DFT results

La3PdNi2 (P4/mmm) by r²SCAN => cell volume 137.4 Å³, number of atoms in the cell 6
V$_{5}$B$_{6}$ (Cmmm, orthorhombic) by r²SCAN => volume of the conventional unit cell 189.9 Å³, number of atoms in the cell 22
cubic perovskite BaNbO$_{3}$ by GGA-PBEsol => unit cell volume 67.52 Å³, number of formula units Z 1
InTe (Fm$\bar{3}$m, cubic) by r2SCAN0 => unit cell volume (Z = 4) 238.4 Å³